* GaBiSeO₆ (P3̄1c, no. 163): r2SCAN electron density-of-states effective mass 0.51 mₑ, effective density of states in the conduction band at 300 K 9.2e+18 cm^-3, gap to the next-higher conduction band 1.14 eV, effective mass (holes) 0.63 mₑ, mdh* 0.98 mₑ, effective density of states for holes at T = 300 K 2.4e+19 cm^-3